formula, symmetry, theory, unit cell volume (12 atoms) [Å³]
trigonal Ga4B2PSb5, P3m1, MACE-MPA-0 (machine-learned potential), 289.0